Computed values

formula  symmetry  theory  field gradient Vzz (Ru) [×10²¹ V/m²]  field gradient's asymmetry (Ru)  quadrupole coupling size (Ru) [MHz]  highest NQR line (Ru) [MHz]
Cr3Ru  P4/mmm  r2SCAN  -0.23  0.00  2.60  0.781